When a film of cubic copper(111) on trigonal CaCd₂P₂(0001) is calculated with r2SCAN+rVV10, the shortest distance across is 2.49 Å and the interface dipole is 1.41 eV. When a film of tetragonal niobium phosphide (001) on tetragonal TiAlN₂(001) [rock salt (100)] is calculated with r2SCAN+rVV10, the shortest distance across is 2.52 Å and the contact potential is 2.73 eV. We ran r2SCAN+rVV10 on R-3m KBiS2(10-14) on I-42d SiO2(100) and found that its shortest distance across is 2.09 Å. We ran r2SCAN+rVV10 on a film of cubic platinum(100) on tetragonal strontium orthotitanate (001) and found that its shortest distance across is 2.16 Å and its interface dipole is 4.00 eV.